compound  space group  functional  result
Ag8 F6 S1  R3̄  HSE06 + spin-orbit coupling  Seebeck coefficient Sa of the undoped material at 600 K -604 uV/K; Seebeck coefficient Sa of the undoped material at 900 K -438 uV/K; intrinsic Scc(600 K) -637 uV/K; intrinsic Scc(900 K) -470 uV/K
O12 Rb3 U4(100) surface  Im3̄m  r²SCAN  γ_surf 0.62 J m-2
Cr1 Ga1 Ir1 Mn1  F4̄3m  r²SCAN  plasma energy 4.13 eV; √⟨v_F²⟩ 4.72 ×10⁵ m/s; interconnect figure of merit ρλ 14.9 ×10⁻¹⁶ Ω m²; transport spin polarisation 77 %
Ga₂O₃(010) (β-gallia structure)/Au(001) interface  -  r2SCAN+rVV10  film–substrate separation 2.05 Å